Calculated properties

Compound & Symmetry & Method & Result \\
\hline
Ca5Ir3O12 & P-62m & r2SCAN+rVV10 & unit cell volume 242.2 Å³; number of atoms in the cell 20 \\
AuGaSe2 & R-3m & rev-vdW-DF2 & volume of the conventional unit cell (hexagonal axes) 294.5 Å³; number of formula units Z 3 \\
Ti$_2$Ta$_2$Ru$_2$Co$_3$Ni$_3$ & Cm & PBEsol & volume of the unit cell 308.3 Å³; number of atoms in the cell 24 \\
WMoS$_2$Se$_2$ & P3m1 & GFN1-xTB (tight binding) & conventional cell volume 219.4 Å³; number of formula units Z 2; volume per atom 18.28 Å³ \\